Calculated properties

Task: estimate the GGA-PBE result for perovskite KMgF3.
Answer: volume of the unit cell (Z = 1) 68.11 Å³

Task: estimate the MACE-MPA-0 (machine-learned potential) result for trigonal Hf2NbO6 in P-3m1, #164.
Answer: volume of the unit cell (9 atoms) 97.19 Å³

Task: estimate the GGA-PBEsol result for monoclinic Pt2Ru2GeSi3 in Pm, #6.
Answer: volume of the unit cell 114.1 Å³, number of atoms in the cell 8 and volume per atom 14.27 Å³

Q: What does r2SCAN+D3(BJ)-ATM give for monoclinic Ba2ZnO2Br2 in C2/m, #12?
A: The volume of the unit cell is 345.1 Å³ and the number of formula units Z is 2.

Q: What does r²SCAN give for rhombohedral BaPoO3 in R3c, #161?
A: The volume of the unit cell (hexagonal axes) is 524.4 Å³ and the number of formula units Z is 6.

Task: estimate the MACE-MPA-0 (machine-learned potential) result for SrCaTe2 in P4/mmm.
Answer: volume of the unit cell 142.0 Å³, number of formula units Z 1 and volume per atom 35.50 Å³

Task: estimate the rev-vdW-DF2 result for tetragonal CoFeSe2 in P-4m2, #115.
Answer: volume of the unit cell (4 atoms) 71.60 Å³

Q: What does SevenNet-0 (machine-learned potential) give for GeSi4C5 in R3m?
A: The volume of the unit cell (hexagonal axes) is 325.0 Å³ and the number of formula units Z is 3.

Task: estimate the r²SCAN result for cubic Fe13Ir3 in Pm-3m, #221.
Answer: volume of the unit cell (Z = 1) 199.2 Å³ and volume per atom 12.45 Å³

Task: estimate the r2SCAN+D3(BJ)-ATM result for chalcopyrite CuBSe2.
Answer: volume of the unit cell 267.4 Å³ and number of atoms in the cell 16

Q: What does GGA-PBEsol give for monoclinic BeZn3S3Se in Cm, #8?
A: The volume of the unit cell (16 atoms) is 299.8 Å³ and the volume per atom is 18.74 Å³.

Q: What does r2SCAN0 give for cubic Ca6ZrO8 in Fm-3m, #225?
A: The volume of the unit cell is 860.4 Å³, the number of formula units Z is 4 and the volume per atom is 14.34 Å³.